{"compound": "IrGaO₄", "space_group": "I4₁md", "method": "r²SCAN", "cell volume per atom [Å^3/atom]": 10.3}